At the SevenNet-0 (machine-learned potential) level, RuFe3 (space group P6_3/mmc) shows a unit cell volume of 94.69 Å³, a number of formula units Z of 2 and a volume per atom of 11.84 Å³.

According to PBEsol, InCuNb4 (space group I422) has a conventional cell volume of 209.0 Å³ and a number of atoms in the cell of 12.

At the r2SCAN level, Pt2TiLa (space group Fm-3m) (remark: not the ground state) shows a unit cell volume of 328.3 Å³ and a number of atoms in the cell of 16.

According to rSCAN, hexagonal chromium disilicide has a volume of the unit cell of 104.5 Å³ and a number of formula units Z of 3.

At the PBEsol level, SnCs2PCl (space group P-6m2) shows a unit cell volume (5 atoms) of 203.4 Å³ and a volume per atom of 40.68 Å³.

At the SevenNet-0+D3(BJ) (machine-learned potential) level, Rb2MgMnF6 (space group P4/mmm) (remark: not the ground state) shows a unit cell volume (Z = 1) of 147.5 Å³.

According to PBEsol, Be2K2AsSb (space group P-6m2) has a cell volume of 148.6 Å³ and a number of formula units Z of 1.

According to LAK, HgTe (space group F-43m) has a volume of the conventional unit cell of 303.7 Å³, a number of atoms in the cell of 8 and a volume per atom of 37.97 Å³.

At the r2SCAN level, NbAg2O3 (space group P-3) shows a volume of the conventional unit cell of 865.2 Å³ and a number of atoms in the cell of 60.

At the LDA level, PdSrGe3 (space group I4mm) shows a cell volume (10 atoms) of 196.4 Å³ and a volume per atom of 19.64 Å³.

At the r2SCAN level, Ca2NaN (space group R3m) shows a unit cell volume (hexagonal axes) of 323.0 Å³, a number of atoms in the cell of 12 and a volume per atom of 26.92 Å³.

According to HSE06, Hf5ZrO6 (space group P-6) has a volume of the conventional unit cell (12 atoms) of 149.7 Å³.

According to SevenNet-l3i5 (machine-learned potential), MnRb2GeS4 (space group I-42m) has a unit cell volume of 432.3 Å³ and a number of atoms in the cell of 16.

According to PET-MAD-S 1.6 (machine-learned potential), Pd3Ag (space group Cmmm) has a unit cell volume (8 atoms) of 123.8 Å³.

According to PBEsol, Mg2Sc2Ir4B (space group I4/mmm) has a volume of the unit cell (18 atoms) of 268.7 Å³.

At the r2SCAN level, ZnLi7P (space group P3m1) shows a volume of the conventional unit cell (Z = 1) of 132.4 Å³.

At the r2SCAN+rVV10 level, ordered Cs0.5Rb0.5Cl (space group Fm-3m) shows a unit cell volume of 510.2 Å³, a number of atoms in the cell of 16 and a volume per atom of 31.89 Å³.

At the PBE level, TaHfSrBaO6 (space group F-43m) shows a unit cell volume of 563.0 Å³, a number of formula units Z of 4 and a volume per atom of 14.08 Å³.

At the MACE-MPA-0 (machine-learned potential) level, Mg5ZnS6 (space group P4/mmm) shows a volume of the conventional unit cell of 210.8 Å³ and a number of formula units Z of 1.

At the r2SCAN level, SnCu3In2Sb3 (space group Cm) shows a unit-cell volume of 402.8 Å³, a number of atoms in the cell of 18 and a volume per atom of 22.38 Å³.

According to r2SCAN+rVV10, Ag2CdSnTe3Se (space group Cm) has a volume of the conventional unit cell (16 atoms) of 508.0 Å³.

According to r2SCAN, ordered Cs0.25Rb0.75Au (space group R-3m) has a volume of the unit cell (hexagonal axes) of 854.5 Å³ and a number of atoms in the cell of 24.

According to r2SCAN, cubic perovskite barium titanate has a unit cell volume of 63.70 Å³ and a number of formula units Z of 1.

According to r2SCAN, CaYMn4Ge4 (space group P4/mmm) has a unit cell volume (10 atoms) of 184.8 Å³ and a volume per atom of 18.48 Å³.

According to r2SCAN, MgAgZn (space group Imma) has a unit cell volume (12 atoms) of 208.7 Å³ and a volume per atom of 17.39 Å³.

According to PBEsol, GaYN2 (space group R-3m) has a unit cell volume (hexagonal axes, 12 atoms) of 141.7 Å³.

At the HSEsol level, Bi2AgNi (space group P-3m1) shows a unit cell volume (Z = 1) of 86.64 Å³.

According to r2SCAN, Co2Cu2Ni (space group C2/m) has a unit-cell volume of 110.2 Å³, a number of formula units Z of 2 and a volume per atom of 11.02 Å³.

At the r2SCAN level, GeHf3O8 (space group P2/m) shows a conventional cell volume (12 atoms) of 139.7 Å³.

According to N12, CuSr2LiO4 (space group P4/mmm) has a volume of the conventional unit cell of 103.4 Å³ and a number of formula units Z of 1.

At the r2SCAN level, Zn2CdS2Se (space group R3m) shows a volume of the conventional unit cell (hexagonal axes, Z = 3) of 402.9 Å³.

At the PET-OMat-S (machine-learned potential) level, ZnRh7 (space group Fm-3m) shows a volume of the conventional unit cell of 447.8 Å³ and a number of formula units Z of 4.